{"compound": "CoFeTa4", "space_group": "I422, #97", "method": "EAM (force field)", "elastic constant C44 [GPa]": 52.36, "Poisson's ratio (Voigt–Reuss–Hill average)": 0.356, "longitudinal sound velocity v_l (polycrystalline) [km/s]": 3.881, "aggregate shear-wave velocity V_S [km/s]": 1.833, "θ_D^el [K]": 245.2}
{"compound": "Al5In2P6As", "space_group": "R3m, #160", "method": "PET-OMAD-S (machine-learned potential)", "elastic constant C44 [GPa]": 31.65, "Poisson's ratio (Voigt–Reuss–Hill average)": 0.291, "Vickers hardness (empirical model) [GPa]": 5.491, "longitudinal sound velocity v_l (polycrystalline) [km/s]": 6.071, "aggregate shear-wave velocity V_S [km/s]": 3.295, "θ_D^el [K]": 389.8}
{"compound": "NiAs-type SnPt", "space_group": "P6_3/mmc, #194", "method": "MACE-MPA-0 (machine-learned potential)", "elastic constant C44 [GPa]": 44.07, "Poisson's ratio (Voigt–Reuss–Hill average)": 0.359, "longitudinal sound velocity v_l (polycrystalline) [km/s]": 3.734, "aggregate shear-wave velocity V_S [km/s]": 1.749, "θ_D^el [K]": 212.7}
{"compound": "Mo2W3Nb4", "space_group": "P-3m1, #164", "method": "PET-OMAD-S (machine-learned potential)", "elastic constant C44 [GPa]": 83.49, "Poisson's ratio (Voigt–Reuss–Hill average)": 0.347, "longitudinal sound velocity v_l (polycrystalline) [km/s]": 5.023, "aggregate shear-wave velocity V_S [km/s]": 2.434, "θ_D^el [K]": 320.8}
{"compound": "ZnPtTiMg", "space_group": "F-43m, #216", "method": "SOGGA11", "elastic constant C44 [GPa]": 80.69, "Poisson's ratio (Voigt–Reuss–Hill average)": 0.321, "longitudinal sound velocity v_l (polycrystalline) [km/s]": 4.602, "aggregate shear-wave velocity V_S [km/s]": 2.361, "θ_D^el [K]": 311.2}
{"compound": "FeCo4Pt", "space_group": "F-43m", "system": "on the lattice of NbCo4Pt", "method": "DFT-r2SCAN", "elastic constant C44 [GPa]": 65.14, "maximum local spin moment [Bohr magnetons]": 3.205, "Poisson's ratio (Voigt–Reuss–Hill average)": 0.337, "longitudinal sound velocity v_l (polycrystalline) [km/s]": 4.798, "aggregate shear-wave velocity V_S [km/s]": 2.381, "θ_D^el [K]": 342.1}
{"compound": "NbLiSO6", "space_group": "R3, #146", "method": "PET-OMat-S (machine-learned potential)", "elastic constant C44 [GPa]": 138.7, "Poisson's ratio (Voigt–Reuss–Hill average)": 0.173, "longitudinal sound velocity v_l (polycrystalline) [km/s]": 8.598, "aggregate shear-wave velocity V_S [km/s]": 5.408, "θ_D^el [K]": 825.7}
{"compound": "Ag2HgZrTe4", "space_group": "I-42m", "method": "PET-OMat-S (machine-learned potential)", "elastic constant C44 [GPa]": 8.85, "Poisson's ratio (Voigt–Reuss–Hill average)": 0.417, "longitudinal sound velocity v_l (polycrystalline) [km/s]": 2.746, "aggregate shear-wave velocity V_S [km/s]": 1.034, "θ_D^el [K]": 107.0}
{"compound": "AlGaInN3", "space_group": "P3m1, #156", "method": "PET-OMat-S (machine-learned potential)", "elastic constant C44 [GPa]": 72.94, "Poisson's ratio (Voigt–Reuss–Hill average)": 0.261, "Vickers hardness (empirical model) [GPa]": 13.07, "longitudinal sound velocity v_l (polycrystalline) [km/s]": 6.976, "aggregate shear-wave velocity V_S [km/s]": 3.966, "θ_D^el [K]": 561.8}
{"compound": "Y2Hf2Rh3", "space_group": "R-3m", "method": "SevenNet-0 (machine-learned potential)", "elastic constant C44 [GPa]": 27.79, "Poisson's ratio (Voigt–Reuss–Hill average)": 0.399, "longitudinal sound velocity v_l (polycrystalline) [km/s]": 3.413, "aggregate shear-wave velocity V_S [km/s]": 1.398, "θ_D^el [K]": 168.6}
{"compound": "BiLi2NaCl6", "space_group": "R3, #146", "method": "PET-OMat-S (machine-learned potential)", "elastic constant C44 [GPa]": 6.16, "Poisson's ratio (Voigt–Reuss–Hill average)": 0.291, "longitudinal sound velocity v_l (polycrystalline) [km/s]": 3.064, "aggregate shear-wave velocity V_S [km/s]": 1.665, "θ_D^el [K]": 190.4}
{"compound": "SnGeSi4", "space_group": "P3m1, #156", "method": "GFN1-xTB (tight binding)", "elastic constant C44 [GPa]": 29.17, "Poisson's ratio (Voigt–Reuss–Hill average)": 0.301, "Vickers hardness (empirical model) [GPa]": 5.076}
{"compound": "GaCd2CuSe4", "space_group": "I-4, #82", "method": "DFT-PBEsol", "elastic constant C44 [GPa]": 29.96, "Poisson's ratio (Voigt–Reuss–Hill average)": 0.343, "longitudinal sound velocity v_l (polycrystalline) [km/s]": 3.945, "aggregate shear-wave velocity V_S [km/s]": 1.930, "θ_D^el [K]": 222.0}
{"compound": "Ta2NiAl3", "space_group": "R-3m", "method": "EAM (force field)", "remark": "doubtful: it relaxed to a cell whose proportions differ from the given one's by over 8%", "elastic constant C44 [GPa]": 33.62, "Poisson's ratio (Voigt–Reuss–Hill average)": 0.366, "longitudinal sound velocity v_l (polycrystalline) [km/s]": 4.444, "aggregate shear-wave velocity V_S [km/s]": 2.041, "θ_D^el [K]": 272.0}
{"compound": "calcium orthostannate", "space_group": "I4/mmm, #139", "system": "at 16 GPa", "method": "DFT-r2SCAN", "elastic constant C44 [GPa]": 73.21, "aggregate shear-wave velocity V_S [km/s]": 4.281, "θ_D^el [K]": 613.4}
{"compound": "GdOH", "space_group": "P4/nmm", "method": "SevenNet-0 (machine-learned potential)", "elastic constant C44 [GPa]": 61.27, "Poisson's ratio (Voigt–Reuss–Hill average)": 0.304, "longitudinal sound velocity v_l (polycrystalline) [km/s]": 5.097, "aggregate shear-wave velocity V_S [km/s]": 2.706, "θ_D^el [K]": 397.8}
{"compound": "InCuCl4", "space_group": "I-4, #82", "method": "PET-OMAD-S (machine-learned potential)", "elastic constant C44 [GPa]": 7.98, "Poisson's ratio (Voigt–Reuss–Hill average)": 0.132, "longitudinal sound velocity v_l (polycrystalline) [km/s]": 1.873, "aggregate shear-wave velocity V_S [km/s]": 1.220, "θ_D^el [K]": 132.0}
{"compound": "NiSr3O4", "space_group": "R-3c, #167", "method": "DFT-PBEsol", "elastic constant C44 [GPa]": 46.19, "highest Gamma-point phonon wavenumber of the calculated cell [cm⁻¹]": 632.5, "maximum local spin moment [Bohr magnetons]": 1.238, "Poisson's ratio (Voigt–Reuss–Hill average)": 0.270, "longitudinal sound velocity v_l (polycrystalline) [km/s]": 5.503, "aggregate shear-wave velocity V_S [km/s]": 3.088}
{"compound": "Al2CuNi3Hf2", "space_group": "P3m1, #156", "method": "PET-OMat-S (machine-learned potential)", "elastic constant C44 [GPa]": 59.32, "Poisson's ratio (Voigt–Reuss–Hill average)": 0.306, "longitudinal sound velocity v_l (polycrystalline) [km/s]": 5.002, "aggregate shear-wave velocity V_S [km/s]": 2.642, "θ_D^el [K]": 359.8}
{"compound": "PtIr5", "space_group": "P4/mmm, #123", "method": "SevenNet-l3i5 (machine-learned potential)", "elastic constant C44 [GPa]": 119.7, "Poisson's ratio (Voigt–Reuss–Hill average)": 0.359, "longitudinal sound velocity v_l (polycrystalline) [km/s]": 4.578, "aggregate shear-wave velocity V_S [km/s]": 2.147, "θ_D^el [K]": 293.0}
{"compound": "ZnMnSe2", "space_group": "P-4m2, #115", "method": "rVV10", "remark": "not the ground state", "elastic constant C44 [GPa]": 14.39, "maximum local spin moment [Bohr magnetons]": 4.272, "Poisson's ratio (Voigt–Reuss–Hill average)": 0.267}
{"compound": "Cu2Nb5", "space_group": "I4/mmm, #139", "method": "MACE-MPA-0 (machine-learned potential)", "elastic constant C44 [GPa]": 30.15, "Poisson's ratio (Voigt–Reuss–Hill average)": 0.384, "longitudinal sound velocity v_l (polycrystalline) [km/s]": 5.231, "aggregate shear-wave velocity V_S [km/s]": 2.270, "θ_D^el [K]": 299.1}
{"compound": "NiRh3", "space_group": "Fmmm, #69", "method": "PET-OMat-S (machine-learned potential)", "elastic constant C44 [GPa]": 157.6, "Poisson's ratio (Voigt–Reuss–Hill average)": 0.280, "longitudinal sound velocity v_l (polycrystalline) [km/s]": 5.883, "aggregate shear-wave velocity V_S [km/s]": 3.254, "θ_D^el [K]": 455.3}
{"compound": "Ag3TeO3F3", "space_group": "R3, #146", "method": "DFT-PBEsol", "elastic constant C44 [GPa]": 9.31, "Poisson's ratio (Voigt–Reuss–Hill average)": 0.424, "longitudinal sound velocity v_l (polycrystalline) [km/s]": 2.981, "aggregate shear-wave velocity V_S [km/s]": 1.081, "θ_D^el [K]": 151.0}